Computed values

crystal  symmetry  method  result
Fe3Ni3Ir2  Immm  r2SCAN  sizes of spin moments (with spin-orbit coupling, Fe) 3.02 μB
Cs3NpCl6  C2/m  r2SCAN+U  sizes of spin moments (with spin-orbit coupling, Np) 3.57 μB; net spin moment (with spin-orbit coupling) 3.88 μB per formula unit